With LDA, we obtain for Li2BiCl5 (I4/m, no. 87) a volume of the unit cell (16 atoms) of 362.6 Å³ and a volume per atom of 22.66 Å³.

With HSE06, we obtain for Nb3CoAl3Ga2 (P-62m, no. 189) a volume of the unit cell of 138.7 Å³ and a number of formula units Z of 1.

Calculations on WMo4 (Fmmm) with PBEsol yield a volume of the unit cell of 308.5 Å³, a number of formula units Z of 4 and a volume per atom of 15.42 Å³.

Calculations on Cd3MgS2Se2 (Cmmm, no. 65) with LDA yield a volume of the unit cell of 321.0 Å³ and a number of formula units Z of 2.

With r²SCAN, we obtain for FeZn (P4/mmm, no. 123) a volume of the unit cell of 25.02 Å³ and a number of atoms in the cell of 2.

With PBE, we obtain for manganese distannide (I4/mcm, no. 140) a volume of the unit cell of 236.6 Å³ and a number of atoms in the cell of 12.

With PBE, we obtain for h-zirconium ruthenium phosphide (P-62m, no. 189) a volume of the unit cell of 138.2 Å³, a number of atoms in the cell of 9 and a volume per atom of 15.36 Å³.

Calculations on InAl4N2As3 (R3m, no. 160) with PET-OMat-S (machine-learned potential) yield a volume of the unit cell (hexagonal axes) of 571.4 Å³, a number of atoms in the cell of 30 and a volume per atom of 19.05 Å³.